CrPt4AuP (P4/mmm) / r²SCAN (remark: another spin order may be lower) / net magnetic moment 3.98 μB/formula unit
Bi2In2Se5 (P-3m1, trigonal) / r2SCAN+rVV10 / net magnetic moment 0.00 μB/formula unit
Sc2Ti2MnPt5 (Cmcm) / r²SCAN / net magnetic moment 0.00 μB/formula unit
Fe4N (Pm-3m, cubic) / PBEsol / net magnetic moment 7.7 μB/formula unit
NiPt2Fe (P4/mmm) / PBEsol / net magnetic moment 4.70 μB/formula unit
spinel NiCr2O4 (Fd-3m, cubic) / HSEsol (remark: in its own antiferromagnetic order) / net magnetic moment 0.00 μB/formula unit
Co2PdNi2 (R-3m, rhombohedral) / PBEsol (remark: another spin order may be lower) / net magnetic moment 5.04 μB/formula unit
Rb3Er2SbS6 (C2/m, monoclinic) / r²SCAN (remark: 4f moments left out) / net magnetic moment 0.00 μB/formula unit